According to r²SCAN with spin–orbit coupling, Na2AuSb (space group No. 63) (remark: The undoped crystal's own electrons and holes change the coefficient by 10 μV/K or more up to 10¹⁹ per cm³ at 600 K and up to 10¹⁹ at 900 K, and the second set's often at heavier doping and lower temperature too. Those values, of which some even have their sign reversed, hang on the gap, and on giving electrons and holes the same relaxation time. r2SCAN usually makes a gap too narrow. HSE06 gives these bands a gap of 0.53 eV) has a undoped Seebeck coefficient (a, 300 K) of -128 μV/K, a undoped Seebeck coefficient (a, 600 K) of -172 μV/K, a undoped Seebeck coefficient (a, 900 K) of -160 μV/K, a undoped Seebeck coefficient (b, 300 K) of -257 μV/K, a undoped Seebeck coefficient (b, 600 K) of -153 μV/K and a undoped Seebeck coefficient (b, 900 K) of -76 μV/K.